Computed values

MACE-MPA-0+D3(BJ) (machine-learned potential) gives trigonal GaAl2P3 [P3m1] a unit cell volume (Z = 1) of 121.2 Å³.
OFR2 predicts that Pt4Pd [R-3m] has a volume of the conventional unit cell (hexagonal axes) of 225.1 Å³ and a number of atoms in the cell of 15.
r2SCAN predicts that monoclinic V2Pd5Pt5 [C2/m] has a unit cell volume of 353.8 Å³ and a number of atoms in the cell of 24.
vdW-DF-C09 gives TaOS [Cmmm] a unit-cell volume (12 atoms) of 181.5 Å³.
r2SCAN gives orthorhombic IrIn2O6 [Pnnm] a volume of the conventional unit cell of 237.0 Å³ and a number of formula units Z of 2.
r²SCAN+rVV10 gives orthorhombic BaTe3 [Pmma] a cell volume (Z = 2) of 293.2 Å³ and a volume per atom of 36.65 Å³.
r²SCAN+U gives tetragonal CaMn4O5 [I4/m] a unit-cell volume of 229.6 Å³ and a number of atoms in the cell of 20.
GFN1-xTB (tight binding) predicts that tetragonal Nb8Au [I4/mmm] has a volume of the conventional unit cell (18 atoms) of 324.9 Å³ and a volume per atom of 18.05 Å³.
r2SCAN predicts that cubic NaLaSn [F-43m] has a conventional cell volume of 426.5 Å³ and a number of atoms in the cell of 12.
MACE-MPA-0 (machine-learned potential) gives tetragonal BiNbSe4 [P-4m2] (remark: doubtful) a unit-cell volume of 148.3 Å³ and a number of formula units Z of 1.
HSE06 gives orthorhombic Cu2CoTeO6 [I2_12_12_1] a unit cell volume of 877.6 Å³ and a number of atoms in the cell of 80.
PET-MAD-S 1.6+D3(BJ) (machine-learned potential) gives tetragonal NbP [I4_1md] a volume of the conventional unit cell (Z = 4) of 125.6 Å³ and a volume per atom of 15.70 Å³.
r2SCAN predicts that tetragonal In2GaNAs2 [I-4m2] has a unit cell volume of 261.1 Å³ and a number of formula units Z of 2.
r²SCAN+rVV10 gives AlAs a conventional cell volume of 181.8 Å³ and a number of formula units Z of 4.
PBEsol predicts that rhombohedral ordered In0.5Ga0.5Sb0.5P0.5 [R3m] has a volume of the conventional unit cell (hexagonal axes) of 1299 Å³ and a number of atoms in the cell of 48.
r2SCAN predicts that hexagonal In3NiAl3Ge2 [P-62m] has a volume of the unit cell of 168.1 Å³ and a number of formula units Z of 1.